First-principles data

Calculations on Ga5AlP4Sb2 [Pmm2] with PET-OMat-S (machine-learned potential) yield a unit cell volume (Z = 1) of 283.5 Å³.
With r²SCAN, we obtain for Ba2PdH [Fd-3m, cubic] a conventional cell volume of 1944 Å³, a number of atoms in the cell of 64 and a volume per atom of 30.37 Å³.
With GGA-PBEsol, we obtain for AgAsO2 [C2/m, monoclinic] a unit cell volume (16 atoms) of 240.3 Å³ and a volume per atom of 15.02 Å³.
Calculations on InB4PSb4 [I-4, tetragonal] with GGA-PBEsol yield a unit cell volume (Z = 2) of 374.0 Å³ and a volume per atom of 18.70 Å³.
With GGA-PBEsol, we obtain for HfTiNbN3 [P3m1, trigonal] a cell volume V (Z = 1) of 62.56 Å³.
Calculations on TmCuGe [P6_3mc, hexagonal] with GGA-PBEsol yield a volume of the unit cell of 109.7 Å³, a number of formula units Z of 2 and a volume per atom of 18.29 Å³.
Calculations on CuAu2 [C2/c, monoclinic] with EAM (force field) yield a volume of the unit cell of 178.2 Å³ and a number of formula units Z of 4.
With MACE-MPA-0 (machine-learned potential), we obtain for SiGe [P3m1] a cell volume V of 174.6 Å³ and a number of atoms in the cell of 8.
Calculations on Au3Mg [Pm-3m, cubic] with DFT-LDA yield a unit cell volume of 66.53 Å³ and a number of formula units Z of 1.
Calculations on WTaGeSi3 [Cm, monoclinic] with r²SCAN yield a unit cell volume (Z = 2) of 172.2 Å³.
With r2SCAN+rVV10, we obtain for 1T-TaSe2 a volume of the conventional unit cell of 66.29 Å³ and a number of atoms in the cell of 3.
With GGA-PBEsol, we obtain for Ta3CN2 [Imm2, orthorhombic] a cell volume of 275.6 Å³, a number of atoms in the cell of 24 and a volume per atom of 11.48 Å³.
With GGA-PBE, we obtain for Ce3Sc2Zr2Cu3 [P4/mmm, tetragonal] a volume of the unit cell of 206.9 Å³ and a number of atoms in the cell of 10.
With DFT-LDA, we obtain for Mn2O3 [Pbca, orthorhombic] a cell volume V of 764.0 Å³, a number of atoms in the cell of 80 and a volume per atom of 9.550 Å³.
Calculations on TiAg2Al [Fm-3m] with r²SCAN yield a cell volume (16 atoms) of 262.9 Å³.
Calculations on Sc2Fe3Si5 [P4/mnc] with r²SCAN yield a unit cell volume of 534.0 Å³, a number of formula units Z of 4 and a volume per atom of 13.35 Å³.
With PET-MAD-S 1.6 (machine-learned potential), we obtain for C49-TiSi2 a cell volume (12 atoms) of 169.5 Å³.
With GGA-PBEsol, we obtain for AgNi8In3 [R3m] a unit cell volume (hexagonal axes) of 473.5 Å³ and a number of atoms in the cell of 36.
With r2SCAN+rVV10, we obtain for LiCeCuTe4 [P4/nmm] a conventional cell volume (Z = 2) of 376.2 Å³ and a volume per atom of 26.87 Å³.
With PET-OMat-S (machine-learned potential), we obtain for Fe2Ir3Zn [P4/mmm] a volume of the conventional unit cell (6 atoms) of 78.59 Å³ and a volume per atom of 13.10 Å³.
Calculations on PbBe7S5Se3 [P3m1, trigonal] with GAM yield a conventional cell volume of 288.2 Å³ and a number of formula units Z of 1.
Calculations on AcTaO4 [P2/c, monoclinic] with r2SCAN+rVV10 yield a volume of the unit cell (12 atoms) of 175.1 Å³.
With rigid-ion Morse (force field), we obtain for Al2ZnO4 [R3m, rhombohedral] a volume of the conventional unit cell (hexagonal axes, 21 atoms) of 200.7 Å³.
Calculations on Na3BiO4 [P2/c, monoclinic] with r²SCAN yield a conventional cell volume (16 atoms) of 207.2 Å³.